monoclinic AsCs$_{2}$NaS$_{4}$ (C2/m) / r2SCAN+rVV10 shifted to the HSE06 gap / refractive index in the long-wavelength limit 1.96 / electronic contribution to the dielectric constant 3.86 / real part of the complex refractive index at 589 nm 2.04 / zero-frequency electronic birefringence Δn(0) 0.027 / birefringence (λ = 589 nm) 0.047 / Abbe number (ν$_{d}$) 17